Crystal & Symmetry & System & Theory & Result \\
\hline
Co8Ge & I4/mmm & - & DFT (PBEsol) & maximum local magnetic moment 1.46 Bohr magnetons; volume magnetization μ0M 1.36 T; modulus of the electron spin polarization P(EF) 57 %; ferromagnetic stabilization energy relative to the lowest competing magnetic order 87 meV per magnetic atom \\
Cr7Se8 & C2/m & - & r2SCAN meta-GGA & d(log moment)/d(log volume) 0.30; bulk modulus 77.6 GPa \\
Fd-3m SrPd2(100)/Pm-3m SrMg(100) & - & - & r2SCAN+rVV10 & work of separation W_sep 2.23 J m⁻²; minimum atom–atom distance between film and substrate 2.45 Å; contact potential Vc 0.584 eV \\
BaLaPd2Sb2 & P-3m1 & - & r2SCAN+rVV10 & compression modulus 71 GPa \\
Mn3Ru3ZnP4 & P-6m2 & (10-10) surface, ending in Mn over 2 P & r2SCAN meta-GGA & E_vac − EF 4.27 eV \\
BaMgPt2Sn & I-4m2 & - & r2SCAN meta-GGA & ε1 at 633 nm -5.9; ε″(633 nm) 10 \\
InSn2Bi & P4/mmm & - & r2SCAN+rVV10 & main component Vzz of the EFG tensor at In 0.97 ×10²¹ V/m²; EFG asymmetry parameter η at the In site 0.00; unsigned quadrupole coupling constant (QCC) of In 18.1 MHz; position of the highest-frequency peak in the indium NQR spectrum 3.02 MHz; main component Vzz of the EFG tensor at Sn 1.62 ×10²¹ V/m²; EFG asymmetry parameter η at the Sn site 0.00 \\
RbSbP2S6 & P21 & - & r2SCAN+rVV10 & unsigned quadrupole coupling constant (QCC) of Sb 192 MHz; position of the highest-frequency peak in the antimony NQR spectrum 57.2 MHz \\
Ba2CaCu3F14 & C2/c & - & r2SCAN meta-GGA & electron density-of-states effective mass 15 m_0; effective density of states for electrons at room temperature 1.5e+21 cm^-3; energy separation to the next conduction band of the same spin 0.00 eV; mh* (DOS) 17 m_0; VB effective density of states at room temperature 1.7e+21 cm^-3; ΔE to next VB (same spin) 0.00 eV \\
PSeCl & P21/m & on the lattice of AsSeCl & vdW-DF2 & median ħω of optical transitions 3.232 eV \\
CaCoZn3 & Cmcm & - & r2SCAN+SOC & cobalt orbital moment m_orb for S ∥ a 0.071 Bohr magnetons \\
TbSF & P4/nmm & holes & r2SCAN+SOC & Seebeck coefficient at room temperature and a carrier concentration of 1e+18 cm⁻³ 497 μV K⁻¹; Seebeck coefficient at room temperature and a carrier concentration of 1e+19 cm⁻³ 303 μV K⁻¹; Seebeck coefficient at room temperature and a carrier concentration of 1e+20 cm⁻³ 138 μV K⁻¹; Seebeck coefficient at room temperature and a carrier concentration of 1e+21 cm⁻³ 53 μV K⁻¹ \\
MgBe2Se3 & Cmc21 & - & r2SCAN+rVV10 & formation energy per atom -1.08 eV per atom \\
Ba2ZrTiO6 & Fm-3m & at 600 K & r2SCAN meta-GGA & cutoff frequency for 50% of the phonon heat transport 111 cm-1; cutoff frequency for 90% of the phonon heat transport 284 cm-1 \\
C7H13CoN6 & P21/m & - & r2SCAN+rVV10 & average Bader volume of Co 7.7 Å3; average Bader volume of C 9.0 Å3; average Bader volume of N 16.6 Å3; average Bader volume of H 5.3 Å3 \\
Rb4CuAuP2 & C2/m & - & r2SCAN+rVV10 & mean net atomic charge of Rb from Bader analysis 0.73 e; mean net atomic charge of Cu from Bader analysis -0.03 e; mean net atomic charge of Au from Bader analysis -0.57 e; mean net atomic charge of P from Bader analysis -1.16 e \\